Compound	Space group	System	Method	Transverse speed of sound in a polycrystal [km/s]	Elastic Debye temperature [K]
Ti3Ta6MoW2	Immm	-	PET-OMAD-S (machine-learned potential)	1.730	227.2
Ta3Mn2Fe	P4/mmm	-	PBEsol	2.679	372.2
Li₂Ga₂STe₃	C2	-	PBEsol	1.825	203.5
Sc₄PAsBi₂	Imma	C2/m site ordering, fraction of unlike pairs = 62%	PET-MAD-S 1.6 (machine-learned potential)	2.684	311.0